With HSE06, we obtain for a Cu interstitial (Cu_i) in anatase titania (space group I41/amd, #141) (remark: further charges may be stable) a (3+/2+) defect level above the top of the valence band of 1.19 eV, a (3+/2+) defect level below the bottom of the conduction band of 2.47 eV, a (2+/+) defect level above the top of the valence band of 3.08 eV and a (2+/+) defect level below the bottom of the conduction band of 0.59 eV.